Cu2MgSiTe4 in I-42m, #121 by GW (G₀W₀@r2SCAN) → quasiparticle weight at valence top 0.73, quasiparticle weight at conduction bottom 0.77
Sr3Cu2Zn2As4 in P-3m1, #164 by GW (G₀W₀@HSE06) → quasiparticle weight at valence top 0.77, quasiparticle weight at conduction bottom 0.80
double perovskite Sr2CuWO6 by GW (G₀W₀@r2SCAN) → quasiparticle weight at valence top 0.67, quasiparticle weight at conduction bottom 0.66